First-principles data

Formula & Symmetry & Case & Theory & Remark & Result \\
\hline
Cu$_{2}$Ga$_{2}$SSe$_{3}$ & C2 & negative charge carriers (e⁻) & r²SCAN + SOC & The undoped crystal's own electrons and holes change the coefficient by 10 μV/K or more up to 10¹⁸ per cm³ at 900 K, and the second set's often at heavier doping and lower temperature too. Those values hang on the gap, and on giving electrons and holes the same relaxation time. r2SCAN usually makes a gap too narrow. HSE06 gives these bands a gap of 1.51 eV & thermoelectric power at 900 K and a carrier density of 1e+18 cm⁻³ -343 uV/K; thermoelectric power at 900 K and a carrier density of 1e+19 cm⁻³ -186 uV/K; thermoelectric power at 900 K and a carrier density of 1e+20 cm⁻³ -73 uV/K \\
Pd$_{3}$Rb$_{2}$S$_{4}$ & Fmmm & T = 600 K & r2SCAN meta-GGA & - & frequency below which phonons contribute 50% of κ$_{L}$ 89 cm⁻¹; frequency below which phonons contribute 90% of κ$_{L}$ 159 cm⁻¹ \\
Mg$_{6}$O$_{8}$Ti & Fm$\bar{3}$m & - & r2SCAN meta-GGA & - & 1D RMS atomic displacement (O, 0 K) 5.1 pm; 1D RMS atomic displacement (O, 300 K) 6.4 pm; 1D RMS atomic displacement (Mg, 0 K) 4.9 pm; 1D RMS atomic displacement (Mg, 300 K) 6.8 pm; 1D RMS atomic displacement (Ti, 0 K) 3.7 pm; 1D RMS atomic displacement (Ti, 300 K) 5.6 pm \\
Fm-3m KCl(100) on P42/mnm MgF2(110) & - & - & r²SCAN+rVV10 & - & work of separation 0.369 J/m^2; minimum atom–atom distance between film and substrate 2.77 Å; interface dipole potential -0.801 eV \\
Al$_{4}$GaSb$_{5}$ & Imm2 & - & r2SCAN meta-GGA & - & slope of E$_{g}$(T) at T = 300 K -0.35 meV/K; energy gap shift due to zero-point motion -51 meV; band-gap renormalisation ΔE$_{g}$ at T = 300 K -125 meV; change in band gap from 0 to 300 K -74 meV; isotropic average of the electronic dielectric tensor 10.90 \\
O$_{5}$Ru$_{2}$ & C2/m & - & r2SCAN meta-GGA & - & net spin moment 0.00 μB per atom \\
amorphous LaAlO3 & - & C on O's site, mean over sites & HSE06 hybrid DFT & this method missed its lab check; a learned potential made the glass & vertical level position in the gap measured from E$_{V}$, charge change +2 to +1 4.16 eV; vertical charge transition level below the CBM, charge +2 to +1 1.10 eV; vertical level position in the gap measured from E$_{V}$, charge change +1 to +2 1.57 eV; vertical charge transition level below the CBM, charge +1 to +2 3.70 eV; vertical level position in the gap measured from E$_{V}$, charge change +1 to 0 4.75 eV; vertical charge transition level below the CBM, charge +1 to 0 0.52 eV \\
TiCu5 & F-43m & - & PBEsol with the coupling to phonons & - & electronic heat capacity coefficient γ$_{el}$ 28.53 mJ/(mol K²) \\
INiO$_{6}$Rb & P312 & under 3 GPa & revTPSS & - & electron effective mass 2.88 m0 \\
Ba$_{4}$Bi$_{2}$O$_{9}$ & P$\bar{1}$ & negative charge carriers (e⁻) & HSE06 + SOC & - & thermoelectric power at 600 K and a carrier density of 1e+18 cm⁻³ -563 uV/K; thermoelectric power at 600 K and a carrier density of 1e+19 cm⁻³ -367 uV/K; thermoelectric power at 600 K and a carrier density of 1e+20 cm⁻³ -183 uV/K; thermoelectric power at 600 K and a carrier density of 1e+21 cm⁻³ -47 uV/K \\
Hf$_{3}$O$_{8}$Sr$_{2}$ & C2/m & vacancy on the oxygen sublattice, 4i Wyckoff site with reduced coordinates (0.4, 0, 0.54) & HSE06 hybrid DFT & further charges may be stable & (2+/+) defect level above the top of the valence band 3.43 eV; (2+/+) defect level below the bottom of the conduction band 2.52 eV; (+/0) defect level above the top of the valence band 4.30 eV; (+/0) defect level below the bottom of the conduction band 1.65 eV \\
FeNaO$_{3}$ & R$\bar{3}$c & - & r2SCAN meta-GGA & - & density 4.19 g/cm3; decomposition energy (negative if stable) 159 meV per atom; cohesive energy per atom 4.19 eV atom⁻¹; DOS at the Fermi level 0.30 per eV per atom \\